DFT results

Calculations on Pd9TaSc2 (P4/mmm, tetragonal) (partner: MgO(001)) with r2SCAN+rVV10 yield a work of adhesion Wad on MgO(001) (r2SCAN+rVV10) of 1.60 J m⁻².